Q: What does r²SCAN give for Ca6AsN2Br3 (C2/m)?
A: The m* of holes at 12° from the a-axis is 6.2 m_0, the mh* (∥ b) is 7.6 m_0 and the hole effective mass at 12° from the c* axis is 19 m_0.

Q: What does r²SCAN give for Sr3Cu2Cd2As4 (P-3m1)?
A: The m* of holes parallel to the (001) plane is 0.19 m_0 and the effective mass of holes in the c direction is 3.5 m_0.

Task: estimate the r²SCAN+rVV10 result for KPtPaTe3 (Cmcm).
Answer: a-axis hole effective mass 0.48 m_0 and effective mass of holes in the c direction 2.7 m_0

Q: What does r²SCAN+U+rVV10 give for Co(OH)F (R3m)?
A: The m* of holes parallel to the (001) plane is 3.4 m_0.

Task: estimate the r²SCAN+U result for Mg(VO)2(PO4)2·4H2O (I4/m).
Answer: m* of holes parallel to the (001) plane 4.9 m_0 and effective mass of holes in the c direction 38 m_0

Q: What does r²SCAN give for La4Ti3O12 (P-1)?
A: The hole effective mass at 5° from the b axis is 2.3 m_0, the hole mass 4° off the bc-plane normal is 4.6 m_0 and the effective mass of holes in the c direction is 7.5 m_0.

Q: What does r²SCAN+rVV10 give for Zr2BrCl5 (Amm2)?
A: The a-axis hole effective mass is 0.096 m_0.

Q: What does r²SCAN give for Ag8GeS6 (Pna21)?
A: The effective mass of holes in the c direction is 1.8 m_0, the a-axis hole effective mass is 2.4 m_0 and the mh* (∥ b) is 3.9 m_0.

Task: estimate the r²SCAN+rVV10 result for C10H9BrO2 (P-1).
Answer: hole effective mass at 19° from the c* axis 1.5 m_0, mh* at 13° from [1−10] 15 m_0 and mh* at 31° from [11−1] 31 m_0

Task: estimate the r²SCAN+U result for rhodonite (MnSiO3).
Answer: m* of holes at 19° from the a-axis 12 m_0 and hole effective mass at 24° from the b axis 24 m_0

Task: estimate the r²SCAN result for HoBiCd2O6 (R3).
Answer: m* of holes parallel to the (001) plane 4.3 m_0 and effective mass of holes in the c direction 4.6 m_0

Q: What does r²SCAN+rVV10 give for BaAg2SiTe2Se2 (Fmm2)?
A: The mh* (∥ b) is 0.28 m_0, the a-axis hole effective mass is 0.42 m_0 and the effective mass of holes in the c direction is 0.66 m_0.

Task: estimate the r²SCAN+U result for TlFeW2O8 (P-3m1).
Answer: m* of holes parallel to the (001) plane 9.7 m_0 and effective mass of holes in the c direction 2.3 m_0

Q: What does r²SCAN+rVV10 give for C10H14LiN5O3 (P-1)?
A: The mh* at 12° from [111] is 11 m_0, the mh* at 16° from [01−1] is 16 m_0 and the mh* at 8° from [1−1−1] is 32 m_0.

Q: What does r²SCAN+rVV10 give for VPS4 (C2/m)?
A: The a-axis hole effective mass is 2.0 m_0 and the mh* (∥ b) is 2.3 m_0.

Task: estimate the r²SCAN result for SrAlIO6 (P-31c).
Answer: m* of holes parallel to the (001) plane 9.5 m_0 and effective mass of holes in the c direction 8.6 m_0

Q: What does r²SCAN+rVV10 give for RaAl2S4 (Cccm)?
A: The a-axis hole effective mass is 1.5 m_0, the mh* (∥ b) is 2.0 m_0 and the effective mass of holes in the c direction is 2.8 m_0.

Task: estimate the r²SCAN result for Na2YInO4 (P2/m).
Answer: mh* (∥ b) 2.9 m_0, m* of holes at 5° from the a-axis 4.2 m_0 and hole effective mass at 5° from the c* axis 7.3 m_0

Q: What does r²SCAN give for AgMgAlF6 (P-31c)?
A: The m* of holes parallel to the (001) plane is 8.1 m_0 and the effective mass of holes in the c direction is 4.2 m_0.

Q: What does r²SCAN+rVV10 give for BaGa2ZrCl8 (P2/m)?
A: The hole mass 17° off the bc-plane normal is 0.85 m_0, the mh* (∥ b) is 1.0 m_0 and the effective hole mass along a direction tilted 17° from the c axis is 3.3 m_0.

Q: What does r²SCAN give for Pd2OCl2 (I4_1/amd)?
A: The m* of holes parallel to the (001) plane is 2.1 m_0 and the effective mass of holes in the c direction is 1.5 m_0.

Task: estimate the r²SCAN+rVV10 result for C15H13BrO3S (P2_1).
Answer: a-axis hole effective mass 4.6 m_0 and mh* (∥ b) 19 m_0

Q: What does r²SCAN give for Sr2ZnRuO5 (Cmc2_1)?
A: The a-axis hole effective mass is 0.97 m_0 and the effective mass of holes in the c direction is 21 m_0.

Q: What does r²SCAN give for Na3Ag3CuCl8 (C2/m)?
A: The effective mass of holes in the c direction is 1.4 m_0, the mh* (∥ b) is 2.3 m_0 and the hole effective mass perpendicular to the bc plane is 34 m_0.

Task: estimate the r²SCAN result for RaZn2Si2O7 (Cmcm).
Answer: effective mass of holes in the c direction 1.4 m_0, mh* (∥ b) 4.5 m_0 and a-axis hole effective mass 4.8 m_0

Task: estimate the r²SCAN result for La2CuTi3O10 (I-4m2).
Answer: m* of holes parallel to the (001) plane 1.7 m_0

Q: What does r²SCAN+rVV10 give for RbCdGeAs2 (P-1)?
A: The hole effective mass at 12° from the c* axis is 0.39 m_0, the hole effective mass at 3° from the b axis is 1.6 m_0 and the hole mass 3° off the bc-plane normal is 19 m_0.

Q: What does r²SCAN+rVV10 give for LiTlZrBr6 (P-31c)?
A: The m* of holes parallel to the (001) plane is 0.88 m_0 and the effective mass of holes in the c direction is 0.66 m_0.

Q: What does r²SCAN give for matlockite-type SrClF (P4/nmm)?
A: The m* of holes parallel to the (001) plane is 5.0 m_0 and the effective mass of holes in the c direction is 7.7 m_0.

Task: estimate the r²SCAN+rVV10 result for KLiZrCl6 (P-31c).
Answer: m* of holes parallel to the (001) plane 16 m_0 and effective mass of holes in the c direction 19 m_0

Task: estimate the r²SCAN result for X2-Lu2SiO5.
Answer: effective mass of holes in the c direction 1.4 m_0

Task: estimate the r²SCAN+U result for CrSbO4 (P2_1/c).
Answer: effective mass of holes in the c direction 3.4 m_0 and mh* (∥ b) 15 m_0